According to r²SCAN+rVV10, amorphous In55Zn39Ga6 oxide (remark: a learned potential made the glass) has a harmonic heat capacity (100 K) of 0.189 J/(g K), a harmonic heat capacity (150 K) of 0.269 J/(g K), a harmonic heat capacity (200 K) of 0.330 J/(g K), a harmonic heat capacity (250 K) of 0.373 J/(g K), a harmonic heat capacity (300 K) of 0.404 J/(g K) and a harmonic heat capacity (400 K) of 0.442 J/(g K).
According to r²SCAN+rVV10, amorphous tantalum zirconium yttrium oxide (Zr/(Ta+Zr+Y) = 0.43, Y/(Ta+Zr+Y) = 0.14) (remark: a learned potential made the glass) has a harmonic heat capacity (100 K) of 0.149 J/(g K), a harmonic heat capacity (150 K) of 0.225 J/(g K), a harmonic heat capacity (200 K) of 0.284 J/(g K), a harmonic heat capacity (250 K) of 0.327 J/(g K), a harmonic heat capacity (300 K) of 0.360 J/(g K) and a harmonic heat capacity (400 K) of 0.401 J/(g K).